At the the Bethe-Salpeter equation (on r2SCAN's bands) level, TiGeO4 (Cmmm) shows a S1 exciton binding energy (BSE) of 0.284 eV, a singlet–triplet exchange splitting of the lowest exciton of 10.8 meV and an energy of the first non-dark singlet exciton relative to the lowest singlet of 218 meV.
According to r2SCAN meta-GGA, ScZr2Ru5Si2 (P4/mbm) has a scandium electric field gradient (Vzz) of 0.17 ×10²¹ V/m², an asymmetry parameter η of the Sc EFG tensor of 0.00, a size of the Sc NMR quadrupolar coupling CQ of 0.901 MHz, a highest pure quadrupole resonance frequency of scandium of 0.193 MHz, a zirconium electric field gradient (Vzz) of -4.17 ×10²¹ V/m² and an asymmetry parameter η of the Zr EFG tensor of 0.89.
According to HSE06 hybrid DFT, HfTaWMo (Pmmm) has an enthalpy of formation of 0.08 eV per atom.
According to r2SCAN+rVV10, YTiTa2O8 (P2) has a net spin moment of 0.08 Bohr magnetons per atom.